{"formula": "BaSrFe2Co2P4", "sg": "C222", "case": "superlattice period 2 + 2", "xc": "PBEsol+DMFT", "largest lasting magnetic moment of any d shell in the paramagnetic regime [Bohr magnetons]": 0.179, "largest instantaneous d-shell moment m_inst [Bohr magnetons]": 1.713, "ratio of the quasiparticle effective mass to the band mass": 1.234}
{"formula": "FeCo3", "sg": "Pmmn", "case": "under 7.5 GPa pressure", "xc": "PBEsol+DMFT", "largest lasting magnetic moment of any d shell in the paramagnetic regime [Bohr magnetons]": 1.288, "largest instantaneous d-shell moment m_inst [Bohr magnetons]": 2.145, "ratio of the quasiparticle effective mass to the band mass": 1.999}
{"formula": "Sr2Ag2CuO2Se2", "sg": "I4/mmm", "xc": "PBEsol+DMFT", "largest lasting magnetic moment of any d shell in the paramagnetic regime [Bohr magnetons]": 0.268, "largest instantaneous d-shell moment m_inst [Bohr magnetons]": 0.764, "ratio of the quasiparticle effective mass to the band mass": 1.379}
{"formula": "VSiGe", "sg": "P3112", "xc": "PBEsol+DMFT", "largest lasting magnetic moment of any d shell in the paramagnetic regime [Bohr magnetons]": 0.244, "largest instantaneous d-shell moment m_inst [Bohr magnetons]": 1.860, "ratio of the quasiparticle effective mass to the band mass": 1.248}
{"formula": "MnPd2Ni", "sg": "P4/mmm", "xc": "PBEsol+DMFT", "remark": "not the ground state", "largest lasting magnetic moment of any d shell in the paramagnetic regime [Bohr magnetons]": 3.926, "largest instantaneous d-shell moment m_inst [Bohr magnetons]": 4.022}
{"formula": "NbCoAl", "sg": "I4mm", "case": "vanadium-for-Nb substitution, sublattice concentration 1/9", "xc": "PBEsol+DMFT", "largest lasting magnetic moment of any d shell in the paramagnetic regime [Bohr magnetons]": 0.807, "largest instantaneous d-shell moment m_inst [Bohr magnetons]": 2.044}
{"formula": "CuTiO3", "sg": "P-1", "xc": "PBEsol+DMFT", "largest lasting magnetic moment of any d shell in the paramagnetic regime [Bohr magnetons]": 0.852, "largest instantaneous d-shell moment m_inst [Bohr magnetons]": 0.945}
{"formula": "LaPtPd2Ga2", "sg": "Cmmm", "case": "-1.2% (010) biaxial strain", "xc": "PBEsol+DMFT", "largest lasting magnetic moment of any d shell in the paramagnetic regime [Bohr magnetons]": 0.017, "largest instantaneous d-shell moment m_inst [Bohr magnetons]": 0.742, "ratio of the quasiparticle effective mass to the band mass": 1.010}
{"formula": "MnCu7", "sg": "I4/mmm", "xc": "PBEsol+DMFT", "largest lasting magnetic moment of any d shell in the paramagnetic regime [Bohr magnetons]": 3.513, "largest instantaneous d-shell moment m_inst [Bohr magnetons]": 3.641}
{"formula": "Fe2CdSi", "sg": "P4/mmm", "xc": "PBEsol+DMFT", "largest lasting magnetic moment of any d shell in the paramagnetic regime [Bohr magnetons]": 0.766, "largest instantaneous d-shell moment m_inst [Bohr magnetons]": 1.810, "ratio of the quasiparticle effective mass to the band mass": 1.948}
{"formula": "CuFeSb", "sg": "R3m", "case": "Zn-for-Cu substitution (8-fold site), sublattice concentration 1/8", "xc": "PBEsol+DMFT", "largest lasting magnetic moment of any d shell in the paramagnetic regime [Bohr magnetons]": 2.426, "largest instantaneous d-shell moment m_inst [Bohr magnetons]": 2.653}
{"formula": "VSe", "sg": "Cmcm", "case": "Cu-for-vanadium substitution, sublattice concentration 1/16", "xc": "PBEsol+DMFT", "largest lasting magnetic moment of any d shell in the paramagnetic regime [Bohr magnetons]": 2.896, "largest instantaneous d-shell moment m_inst [Bohr magnetons]": 3.058}
{"formula": "Sc4Ru3Si", "sg": "P4/mmm", "xc": "PBEsol+DMFT", "largest lasting magnetic moment of any d shell in the paramagnetic regime [Bohr magnetons]": 0.078, "largest instantaneous d-shell moment m_inst [Bohr magnetons]": 1.441, "ratio of the quasiparticle effective mass to the band mass": 1.055}
{"formula": "CrMoCN", "sg": "P-3m1", "case": "neutral vacant Mo site (next to 6 C), cell size N_atoms = 32", "xc": "PBEsol+DMFT", "largest lasting magnetic moment of any d shell in the paramagnetic regime [Bohr magnetons]": 0.106, "largest instantaneous d-shell moment m_inst [Bohr magnetons]": 1.856}
{"formula": "TaCrP", "sg": "P-62m", "xc": "PBEsol+DMFT", "largest lasting magnetic moment of any d shell in the paramagnetic regime [Bohr magnetons]": 0.366, "largest instantaneous d-shell moment m_inst [Bohr magnetons]": 1.918, "ratio of the quasiparticle effective mass to the band mass": 1.324}
{"formula": "Ni5AlSe2", "sg": "I4/mmm", "case": "+0.75% (001) biaxial strain", "xc": "PBEsol+DMFT", "largest lasting magnetic moment of any d shell in the paramagnetic regime [Bohr magnetons]": 0.084, "largest instantaneous d-shell moment m_inst [Bohr magnetons]": 1.020, "ratio of the quasiparticle effective mass to the band mass": 1.398}
{"formula": "TiPt2Se3Te3", "sg": "P31m", "xc": "PBEsol+DMFT", "largest lasting magnetic moment of any d shell in the paramagnetic regime [Bohr magnetons]": 0.065, "largest instantaneous d-shell moment m_inst [Bohr magnetons]": 1.496}
{"formula": "bcc Fe", "sg": "Im-3m", "case": "+1% (110) biaxial strain", "xc": "PBEsol+DMFT", "largest lasting magnetic moment of any d shell in the paramagnetic regime [Bohr magnetons]": 1.678, "largest instantaneous d-shell moment m_inst [Bohr magnetons]": 2.294}
{"formula": "WNi7", "sg": "P-6m2", "case": "+3% uniaxial deformation along [1-100]", "xc": "PBEsol+DMFT", "largest lasting magnetic moment of any d shell in the paramagnetic regime [Bohr magnetons]": 0.314, "largest instantaneous d-shell moment m_inst [Bohr magnetons]": 1.049, "ratio of the quasiparticle effective mass to the band mass": 1.676}
{"formula": "CuMnRhSe4", "sg": "Imma", "case": "As substituting for Se (next to 1 Cu, 2 Mn and 1 Rh), 1 in 16", "xc": "PBEsol+DMFT", "remark": "not the ground state", "largest lasting magnetic moment of any d shell in the paramagnetic regime [Bohr magnetons]": 3.384, "largest instantaneous d-shell moment m_inst [Bohr magnetons]": 3.593}
{"formula": "LaRuSn", "sg": "P4/nmm", "xc": "PBEsol+DMFT", "largest lasting magnetic moment of any d shell in the paramagnetic regime [Bohr magnetons]": 0.075, "largest instantaneous d-shell moment m_inst [Bohr magnetons]": 1.488, "ratio of the quasiparticle effective mass to the band mass": 1.074}
{"formula": "BiVF6", "sg": "Fm-3m", "xc": "PBEsol+DMFT", "largest lasting magnetic moment of any d shell in the paramagnetic regime [Bohr magnetons]": 1.965, "largest instantaneous d-shell moment m_inst [Bohr magnetons]": 2.079}
{"formula": "MnZnSn", "sg": "P4/nmm", "case": "on the lattice of MnZnGe", "xc": "PBEsol+DMFT", "largest lasting magnetic moment of any d shell in the paramagnetic regime [Bohr magnetons]": 2.450, "largest instantaneous d-shell moment m_inst [Bohr magnetons]": 2.885}
{"formula": "BaAg2CuF8", "sg": "I-4", "case": "under 10 GPa pressure", "xc": "PBEsol+DMFT", "largest lasting magnetic moment of any d shell in the paramagnetic regime [Bohr magnetons]": 0.976, "largest instantaneous d-shell moment m_inst [Bohr magnetons]": 0.991}